trigonal Cd3Hg3S2Se4 [P3m1]; PET-OMat-S (machine-learned potential); volume of the unit cell (Z = 1) 349.0 Å³